Simulation summary

With DFT (LDA), we obtain for LuRu2Si2 (I4/mmm) a unit cell volume (Z = 2) of 155.6 Å³.
With r2SCAN+SOC, we obtain for Ba2ScO3 (Immm) a unit cell volume (12 atoms) of 221.4 Å³.
With DFT (r2SCAN), we obtain for In3BNAs3 (Cm) a unit cell volume of 344.0 Å³ and a number of formula units Z of 2.
With DFT (PBEsol), we obtain for VCr2Pd (Ama2) a unit cell volume (Z = 4) of 201.4 Å³.